First-principles data

Compound	Space group	Case	Theory	Result
AgCuGa2Te2Se2	C2	-	r2SCAN and r2SCAN+rVV10	highest polar longitudinal optical phonon frequency 243 cm^-1
Sr<sub>2</sub>OI<sub>2</sub>	Ibam, No. 72	-	r2SCAN+rVV10, without spin-orbit coupling, over all directions	average electron effective mass 0.50 m_e
BaMoO<sub>4</sub> (barium molybdate)	P2<sub>1</sub>/m, No. 11	hole-type charge carriers	r2SCAN + SOC	thermopower at 600 K for a doping level of 1e+18 cm⁻³ 810 μV/K; thermopower at 600 K for a doping level of 1e+19 cm⁻³ 612 μV/K; thermopower at 600 K for a doping level of 1e+20 cm⁻³ 414 μV/K; thermopower at 600 K for a doping level of 1e+21 cm⁻³ 216 μV/K
La2(CN2)NCl	Cmmm	holes	HSE06 + SOC	thermopower at 600 K for a doping level of 1e+18 cm⁻³ 651 μV/K; thermopower at 600 K for a doping level of 1e+19 cm⁻³ 453 μV/K; thermopower at 600 K for a doping level of 1e+20 cm⁻³ 258 μV/K; thermopower at 600 K for a doping level of 1e+21 cm⁻³ 74 μV/K
K3Cu3Th2S7	Cmcm	-	DFT (PBEsol)	formation energy per atom -1.35 eV atom⁻¹
LiV<sub>6</sub>O<sub>13</sub>	C2/m, No. 12	-	hybrid DFT (HSE06)	size of the largest magnetic moment inside any vanadium atomic sphere 0.84 μB
rhombohedral CuGaO<sub>2</sub>(11-20) on orthorhombic Ca<sub>2</sub>SnO<sub>4</sub>(010)	-	-	r2SCAN+rVV10	interfacial work of separation 1.41 J m-2; closest atomic contact across the interface 1.89 Å; interface dipole potential step ΔV 1.93 eV
Mg<sub>4</sub>ZnGa	R-3m, No. 166	-	DFT (r2SCAN)	reflectance (λ = 450 nm) 73 %; reflectance (λ = 550 nm) 51 %; reflectance (λ = 633 nm) 32 %; reflectance (λ = 650 nm) 47 %